According to PET-OMAD-S (machine-learned potential), TiCu2 in P6/mmm has a S at 298.15 K of 92.25 J/(mol K).
At the r2SCAN level, Cr3C2 in Pnma shows an energy above the hull (EAH) of 16 meV/atom, an E_coh of 5.13 eV/atom, a Fermi-level density of states of 0.37 per eV per atom, a Sommerfeld parameter γ from the bare DOS at E_F of 4.35 mJ/(mol K²) and a crystallographic density D_x of 6.71 g/cm^3. As measured, it has a cohesive energy of 5.59 eV per atom (from measured formation heat and elemental cohesive energies) and a density of 6.7 g/cm³ (298 K).
At the r2SCAN level, ZnAu3Sr4 in Pmm2 shows an energy above the hull (EAH) of 4 meV/atom, an E_coh of 3.03 eV/atom, a Fermi-level density of states of 0.55 per eV per atom, a Sommerfeld parameter γ from the bare DOS at E_F of 10.32 mJ/(mol K²), a crystallographic density D_x of 7.00 g/cm^3 and an E_form (SOC) of -0.671 eV/atom.
At the r2SCAN level, Bi3Pd12Ni in P4/mmm shows an energy above the hull (EAH) of 30 meV/atom, an E_coh of 3.96 eV/atom, a Fermi-level density of states of 0.44 per eV per atom, a Sommerfeld parameter γ from the bare DOS at E_F of 16.6 mJ/(mol K²), a crystallographic density D_x of 12.36 g/cm^3 and an E_form (SOC) of -0.125 eV/atom.
According to r2SCAN, In4Pd2DyEu in Amm2 has an energy above the hull (EAH) of 21 meV/atom, a Fermi-level density of states of 0.61 per eV per atom, a Sommerfeld parameter γ from the bare DOS at E_F of 11.44 mJ/(mol K²), a crystallographic density D_x of 9.04 g/cm^3 and a net moment μ_net not counting the dysprosium 4f electrons of 7.25 μB per formula unit.
According to r2SCAN, AuPd2Mn2 in C2/m has an energy above the hull (EAH) of 50 meV/atom, an E_coh of 4.04 eV/atom, a Fermi-level density of states of 0.31 per eV per atom, a Sommerfeld parameter γ from the bare DOS at E_F of 3.65 mJ/(mol K²), a crystallographic density D_x of 11.24 g/cm^3 and an E_form (SOC) of -0.426 eV/atom.
According to r2SCAN+rVV10, Cd3PCl3 in P-3m1 has a phonon contribution to the entropy (T = 50 K) of 53.2 J/(mol K), a phonon contribution to the entropy (T = 100 K) of 121.1 J/(mol K), a phonon contribution to the entropy (T = 200 K) of 218.4 J/(mol K), a phonon contribution to the entropy (T = 298 K) of 282.1 J/(mol K), a phonon contribution to the entropy (T = 600 K) of 400.4 J/(mol K) and a phonon contribution to the entropy (T = 1000 K) of 488.6 J/(mol K).
At the r2SCAN level, GaIr2BaAs in I4mm shows an energy above the hull (EAH) of 14 meV/atom, an E_coh of 5.12 eV/atom, a Fermi-level density of states of 0.21 per eV per atom, a Sommerfeld parameter γ from the bare DOS at E_F of 2.45 mJ/(mol K²), a crystallographic density D_x of 10.4 g/cm^3 and an E_form (SOC) of -0.695 eV/atom.
At the PBEsol+DMFT level, Cu3Pt2Co in Pmmm (+1.5% biaxial strain in the (001) plane) shows a Sommerfeld constant of 52.998 mJ/(mol K²).
According to PBEsol+DMFT, Co2AgCu in I-4m2 has a Sommerfeld constant of 83.84 mJ/(mol K²).
At the r2SCAN level, AlPd6Fe3 in P21/m shows an energy above the hull (EAH) of 41 meV/atom, an E_coh of 4.52 eV/atom, a Fermi-level density of states of 0.44 per eV per atom, a Sommerfeld parameter γ from the bare DOS at E_F of 10.5 mJ/(mol K²) and a crystallographic density D_x of 9.79 g/cm^3.
According to PET-MAD, harmonic, on a structure that the potential relaxed and DFT didn't, Sb3S4 in C2/m has an upper edge divided by lower edge of the lowest-frequency gap in the phonon spectrum computed with a machine-learning force field (1 without a gap) of 1, a vibrational zero-point energy calculated with a machine learning force field of 29.9 meV/atom and a MLIP vibrational entropy S_vib at 298 K of 262.5 J/(mol K).
At the r2SCAN level, AlGa12In3 in P4/mmm shows an energy above the hull (EAH) of 122 meV/atom, an E_coh of 2.68 eV/atom, a Fermi-level density of states of 0.39 per eV per atom, a Sommerfeld parameter γ from the bare DOS at E_F of 14.7 mJ/(mol K²) and a crystallographic density D_x of 6.36 g/cm^3.
At the r2SCAN level, Co3HfSc2 in P-3m1 shows an energy above the hull (EAH) of 1 meV/atom, an E_coh of 5.12 eV/atom, a Fermi-level density of states of 0.37 per eV per atom, a Sommerfeld parameter γ from the bare DOS at E_F of 5.28 mJ/(mol K²), a crystallographic density D_x of 7.92 g/cm^3 and an E_form (SOC) of -0.362 eV/atom.
According to PBEsol+DMFT, AlCo4Ti3 in Fmmm has a Sommerfeld constant of 35.952 mJ/(mol K²).
At the PBEsol+DMFT level, Co2SiGe in P21 (on the lattice of Ru2SiGe) shows a Sommerfeld constant of 4.264 mJ/(mol K²).
At the r2SCAN level, La3CS2 in C2/c shows an energy above the hull (EAH) of 31 meV/atom, an E_coh of 5.93 eV/atom, a Fermi-level density of states of 0.32 per eV per atom, a Sommerfeld parameter γ from the bare DOS at E_F of 4.50 mJ/(mol K²) and a crystallographic density D_x of 5.59 g/cm^3.
According to r2SCAN, Pd12Ti3Zr in P4/mmm has an energy above the hull (EAH) of 14 meV/atom, an E_coh of 5.00 eV/atom, a Fermi-level density of states of 0.30 per eV per atom, a Sommerfeld parameter γ from the bare DOS at E_F of 11.4 mJ/(mol K²) and a crystallographic density D_x of 10.42 g/cm^3.
According to r2SCAN+rVV10, YSr4S5 in I4/m has an energy above the hull (EAH) of 38 meV/atom, an E_coh of 5.17 eV/atom, a Fermi-level density of states of 0.24 per eV per atom, a Sommerfeld parameter γ from the bare DOS at E_F of 5.7 mJ/(mol K²) and a crystallographic density D_x of 3.90 g/cm^3.
At the PBEsol+DMFT level, PdAg in P21/m shows a Sommerfeld constant of 1.012 mJ/(mol K²).
According to r2SCAN, NiCu4Ga in C2/m has an energy above the hull (EAH) of 48 meV/atom, an E_coh of 3.93 eV/atom, a Fermi-level density of states of 0.39 per eV per atom, a Sommerfeld parameter γ from the bare DOS at E_F of 5.52 mJ/(mol K²) and a crystallographic density D_x of 9.09 g/cm^3.
At the r2SCAN+rVV10, harmonic, at constant volume level, ScK3Te3 in C2/m shows a constant-volume heat capacity at 298 K (r2SCAN, harmonic approximation) of 169.4 J/(mol K).
At the r2SCAN level, Ag5Se in P-62m shows an energy above the hull (EAH) of 78 meV/atom, an E_coh of 2.80 eV/atom, a Fermi-level density of states of 0.18 per eV per atom, a Sommerfeld parameter γ from the bare DOS at E_F of 2.58 mJ/(mol K²) and a crystallographic density D_x of 9.47 g/cm^3.
According to PBEsol+DMFT, Sn3Co2 in P-3m1 has a Sommerfeld constant of 7.530 mJ/(mol K²).